At the r2SCAN+rVV10 level, Pu4PCl5 in #12 shows an energy above hull of 40 meV/atom, a cohesive energy of 4.52 eV/atom, a density of 7.58 g/cm³ and a formation energy with spin-orbit coupling of -1.982 eV/atom.
According to r2SCAN+rVV10, CsTiO(NO3)3 in #4 has a formation energy of -1.17 eV per atom.
At the r2SCAN+U level, CaMn(BO3)2 in R-3 shows a vibrational free energy (50 K) of 101 meV/atom, a vibrational free energy (100 K) of 101 meV/atom, a vibrational free energy (200 K) of 95 meV/atom, a vibrational free energy (298 K) of 85 meV/atom, a vibrational free energy (600 K) of 22 meV/atom and a vibrational free energy (1000 K) of -111 meV/atom.
At the HSE level, S on O's site next to interstitial O in β-Ga2O3 in C2/m shows a transition level above valence band (0/-2) of 4.11 eV and a transition level below conduction band (0/-2) of 0.07 eV.
According to GGA-PBEsol, a neutral Ge interstitial in PtGeTe in P213 (24-atom cell, from the pure elements) has a formation energy of 3.33 eV.
At the r²SCAN level, Ta3RhAl2C in #227 shows a states at Fermi level with spin-orbit coupling of 0.31 per eV per atom and a cohesive energy with spin-orbit coupling of 6.87 eV/atom.
At the r²SCAN level, GaPaV2O8 in #65 shows an energy above hull of 105 meV/atom, a cohesive energy of 6.21 eV/atom, a density of 6.57 g/cm³ and a formation energy with spin-orbit coupling of -2.781 eV/atom.
According to r²SCAN, Sr2AgFe2N3 in #15 has a field gradient Vzz (Ag) of -20.3 ×10²¹ V/m², a field gradient's asymmetry (Ag) of 0.09, a field gradient Vzz (Sr) of -5.09 ×10²¹ V/m², a field gradient's asymmetry (Sr) of 0.68, a quadrupole coupling size (Sr) of 37.5 MHz and a highest NQR line (Sr) of 6.01 MHz.
According to TASK, Sr2UNiO6 in #225 has a largest spin moment on one atom of 1.607 μB.
According to r²SCAN, 2H-CuGaO2 in P63/mmc has a Fröhlich coupling α of the electrons of 0.79, a binding of the electrons' large polaron of 56.3 meV, a mass of the electrons' large polaron of 0.564 mₑ, a Fröhlich coupling α of the holes of 2.58 and a binding of the holes' large polaron of 191.6 meV.
At the r2SCAN+rVV10 level, Ca2ErPaSb4 in #10 (remark: 4f levels left out) shows an energy above hull of 7 meV/atom, a density of 6.55 g/cm³ and a formation energy with spin-orbit coupling of -1.094 eV/atom.
According to r2SCAN+rVV10 with HSE06 band edges, a hydrogen vacancy in C2H9BKN in #14 (site multiplicity 4, Wyckoff letter e, coordinates 0.1 0.54 0.23) (remark: further charges may be stable) has a transition level above valence band (+1/0) of 2.43 eV, a transition level below conduction band (+1/0) of 2.59 eV, a transition level above valence band (0/-1) of 4.46 eV and a transition level below conduction band (0/-1) of 0.56 eV.
At the r2SCAN with HSE06 band edges level, a zirconium atom occupying a scandium lattice site in Sc2Se3 in #70 (16g site at (0.12, 0.12, 0.04), under growth conditions most favorable to the defect) (remark: further charges may be stable) shows a formation energy with Fermi level at valence band top (charge +1) of -1.09 eV and a formation energy with Fermi level at valence band top (charge 0) of 0.35 eV.
According to r2SCAN0, 1T-FeI2 (cell and atomic positions from r²SCAN+U+rVV10) has a computed band gap of 3.73 eV.
At the r2SCAN+U level, CrTi3Sb2(PO4)6 in #1 shows a field gradient Vzz (Cr) of 0.54 ×10²¹ V/m², a field gradient's asymmetry (Cr) of 0.89, a quadrupole coupling size (Cr) of 1.97 MHz and a highest NQR line (Cr) of 1.11 MHz.
At the MACE-MPA-0 (machine-learned potential) level, Ga2AsSb in #156 shows a lowest optical phonon at the zone centre (negative if imaginary) of 38.34 cm⁻¹.
According to r²SCAN, Sr2ZrRh4Sb3 in #115 has a resistivity times mean free path along worst axis of 33.1 ×10⁻¹⁶ Ω m².
According to r2SCAN+rVV10, Ca6NiAs2 in #189 has a field gradient Vzz (Ni) of 3.08 ×10²¹ V/m², a field gradient's asymmetry (Ni) of 0.00, a quadrupole coupling size (Ni) of 12.0 MHz, a highest NQR line (Ni) of 6.02 MHz, a field gradient Vzz (As) of 1.46 ×10²¹ V/m² and a field gradient's asymmetry (As) of 0.00.
At the r2SCAN+rVV10 level, K3PrDy2Te6 in #12 shows a formation energy of -1.66 eV per atom.
At the r²SCAN level, PuZnPN in #166 shows a magnetic moment of 1.00 μB per atom.
According to r²SCAN, CaSn(PO4)2 in #147 has a bulk over shear modulus of 2.13, a longitudinal sound speed of 4.96 km/s, a transverse sound speed of 2.66 km/s, a mean sound speed of 2.97 km/s, a Debye temperature of 385 K and a minimum lattice thermal conductivity of 1.1 W/(m K).
According to r2SCAN+U, InCrO3 in #148 (at 600 kelvin) has a lattice thermal conductivity (a) of 6.6 W/(m K), a lattice thermal conductivity (b) of 6.6 W/(m K) and a lattice thermal conductivity (c) of 7.1 W/(m K).
At the GGA-PBEsol level, Ti2MoAu in Ama2 shows a volume of 15.8 Å³ per atom.
According to rev-vdW-DF2, Zr2V2PtSe10 in #156 has a density of states within about 0.4 eV of the Fermi level of 0.474 states/eV per atom, a spin polarisation near the Fermi level of 58.47 % and a largest spin moment on one atom of 1.317 μB.
At the r²SCAN level, Ag2Mg3F8 in #12 shows an elastic constant (C46) of 0.4 GPa.
At the GGA-PBEsol level, AgH2OCl in Pmma (+1% biaxial strain in the (001) plane) (remark: doubtful) shows a hole mass (harmonic mean over directions) of 0.959 m_e.
According to r2SCAN+rVV10, BaAl in P63/mmc has a permittivity at 633 nm (ε1) of -2.3 and a permittivity at 633 nm (ε2) of 14.
According to r²SCAN, Ca2Mg3Au2Al in Cm has a wavelength (dip in reflectance) of 590 nm and a reflectance (dip in reflectance) of 60 %.
At the r²SCAN level, BaMoPO6 in #163 shows a formation energy of -2.47 eV per atom.
At the r2SCAN+SOC level, Hf2Ti4CN3 in C2 shows a formation energy of -1.51 eV per atom.
According to r²SCAN, CaTaSbO6 in #163 has an energy above hull of 63 meV/atom, a cohesive energy of 5.91 eV/atom, a density of 6.05 g/cm³ and a formation energy with spin-orbit coupling of -2.612 eV/atom.
According to r2SCAN+rVV10 shifted to the HSE06 gap, C12H12F6N2O4Si in #14 has an onset of direct absorption at 1 per μm of 4.81 eV, a computed onset above band gap of 0.25 eV, an onset of direct absorption at 10 per μm of 5.04 eV, a direct absorption at 589 nm of 0.00 per μm and an efficiency of an ideal solar cell 0.5 μm thick by direct absorption of 0.0 %.